According to r2SCAN+U+rVV10, CoC8O4F4·4H2O (space group No. 2) has a stiffness coefficient c11 of 50.9 GPa, a stiffness coefficient c12 of 26.0 GPa, a stiffness coefficient c13 of 33.0 GPa, a stiffness coefficient c22 of 52.3 GPa, a stiffness coefficient c23 of 23.6 GPa and a stiffness coefficient c33 of 64.9 GPa. At the r2SCAN meta-GGA level, NbCrNi6 (space group No. 25) shows a stiffness coefficient c11 of 379 GPa, a stiffness coefficient c12 of 129 GPa, a stiffness coefficient c13 of 137 GPa, a stiffness coefficient c22 of 348 GPa, a stiffness coefficient c23 of 151 GPa and a stiffness coefficient c33 of 345 GPa. According to r2SCAN meta-GGA, Zn2SiF8 (space group No. 12) has a stiffness coefficient c44 of 25.3 GPa, a stiffness coefficient c55 of 15.8 GPa, a stiffness coefficient c66 of 18.1 GPa, a stiffness coefficient c15 of -14.4 GPa, a stiffness coefficient c25 of -3.0 GPa and a stiffness coefficient c35 of -3.3 GPa. At the r2SCAN meta-GGA level, Mg4Pt2AlSi (space group No. 187) shows a stiffness coefficient c11 of 230 GPa, a stiffness coefficient c12 of 96.7 GPa, a stiffness coefficient c13 of 35.1 GPa, a stiffness coefficient c33 of 164 GPa and a stiffness coefficient c44 of 60.9 GPa. At the r2SCAN meta-GGA level, BaSr2RhO6 (space group No. 14) shows a stiffness coefficient c46 of -6.3 GPa. At the r2SCAN+rVV10 level, RhGeS3 (space group No. 11) shows a stiffness coefficient c44 of 9.6 GPa, a stiffness coefficient c55 of 11.1 GPa, a stiffness coefficient c66 of 58.4 GPa, a stiffness coefficient c15 of -1.8 GPa, a stiffness coefficient c25 of 4.6 GPa and a stiffness coefficient c35 of 0.1 GPa. According to r2SCAN meta-GGA, LuCu4Al8 (space group No. 139) has a stiffness coefficient c11 of 210 GPa, a stiffness coefficient c12 of 73.5 GPa, a stiffness coefficient c13 of 61.8 GPa, a stiffness coefficient c33 of 225 GPa, a stiffness coefficient c44 of 66.1 GPa and a stiffness coefficient c66 of 82.8 GPa. According to r2SCAN meta-GGA, BaAu4In (space group No. 12) has a stiffness coefficient c46 of -5.1 GPa.